First-principles data

According to r2SCAN+rVV10 shifted to the HSE06 gap, GdH2Br (space group R-3m) has a refractive index at long wavelengths of 2.22, an electronic permittivity of 4.95, a refractive index at 589 nm of 2.33, a birefringence at long wavelengths of 0.121, a birefringence at 589 nm of 0.169 and an onset of direct absorption at 1 per μm of 2.98 eV.
At the r2SCAN+rVV10 shifted to the HSE06 gap level, CsK2Cd2Cl7 (space group I4/mmm) shows a refractive index at long wavelengths of 1.71, an electronic permittivity of 2.92, a refractive index at 589 nm of 1.74, a birefringence at long wavelengths of 0.003, a birefringence at 589 nm of 0.003 and a Abbe number of 36.
According to r2SCAN+U shifted to the HSE06 gap, Na3Cr3VO8 (space group C2) has a refractive index at long wavelengths of 1.98, an electronic permittivity of 3.93, a refractive index at 589 nm of 2.04, a birefringence at long wavelengths of 0.215, a birefringence at 589 nm of 0.243 and a Abbe number of 24.
At the r2SCAN shifted to the HSE06 gap level, LaSnSbO6 (space group P312) shows a refractive index at long wavelengths of 1.87, an electronic permittivity of 3.50, a refractive index at 589 nm of 1.90, a birefringence at long wavelengths of 0.027, a birefringence at 589 nm of 0.028 and a Abbe number of 44.
According to r2SCAN shifted to the HSE06 gap, BaCu2F8 (space group P-1) has a refractive index at long wavelengths of 1.67, an electronic permittivity of 2.79, a refractive index at 589 nm of 1.73, a birefringence at long wavelengths of 0.079, a birefringence at 589 nm of 0.082 and a Abbe number of 15.
At the r2SCAN+U+rVV10 shifted to the HSE06 gap level, Li2TlCrBr6 (space group R3) shows a refractive index at long wavelengths of 2.08, an electronic permittivity of 4.33, a refractive index at 589 nm of 2.26, a birefringence at long wavelengths of 0.009, a birefringence at 589 nm of 0.005 and an onset of direct absorption at 1 per μm of 2.42 eV.
At the r2SCAN+rVV10 shifted to the HSE06 gap level, K3Ac3US8 (space group R-3m) shows a refractive index at long wavelengths of 1.98, an electronic permittivity of 3.91, a refractive index at 589 nm of 2.03, a birefringence at long wavelengths of 0.126, a birefringence at 589 nm of 0.147 and a Abbe number of 23.
According to r2SCAN shifted to the HSE06 gap, Ce2AcNpO8 (space group Pmmm) has a refractive index at long wavelengths of 2.28, an electronic permittivity of 5.19, a refractive index at 589 nm of 2.38, a birefringence at long wavelengths of 0.196, a birefringence at 589 nm of 0.215 and a Abbe number of 14.
According to r2SCAN shifted to the HSE06 gap, Sr2BiPuO6 (space group C2/m) has a refractive index at long wavelengths of 2.27, an electronic permittivity of 5.13, a refractive index at 589 nm of 2.42, a birefringence at long wavelengths of 0.038, a birefringence at 589 nm of 0.064 and an onset of direct absorption at 1 per μm of 2.88 eV.
According to r2SCAN+rVV10 shifted to the HSE06 gap, AgSeO3 (space group P-1) has a refractive index at long wavelengths of 2.50, an electronic permittivity of 6.23, a refractive index at 589 nm of 5.50, a birefringence at long wavelengths of 1.074, a birefringence at 589 nm of 5.099 and an onset of direct absorption at 1 per μm of 2.02 eV.
According to r2SCAN shifted to the HSE06 gap, Ho3Si3O10F (space group P21/c) has a refractive index at long wavelengths of 1.72, an electronic permittivity of 2.95, a refractive index at 589 nm of 1.73, a birefringence at long wavelengths of 0.031, a birefringence at 589 nm of 0.032 and a Abbe number of 70.
According to r2SCAN shifted to the HSE06 gap + SOC, K2Pb2Te2Se (space group C2/m) has a refractive index at long wavelengths of 3.03, an electronic permittivity of 9.20, a refractive index at 589 nm of 2.96, a birefringence at long wavelengths of 0.909, a birefringence at 589 nm of 0.499 and an onset of direct absorption at 1 per μm of 0.91 eV.